First-principles data

Compound & Space group & Method & Remark & Magnetic moment per formula unit [μB] \\
\hline
As2 Se1 Y2 Zn1 & R3m, No. 160 & r2SCAN+rVV10 & - & 0.00 \\
Na2 O3 Si1 & Cmc2$_{1}$, No. 36 & HSE06 & - & 0.00 \\
Pt4 Se8 Te2 V1 & P3m1, No. 156 & optPBE-vdW & another spin order may be lower & 1.33 \\
LiCuVF7 & C2 & r2SCAN+U & - & 0.00 \\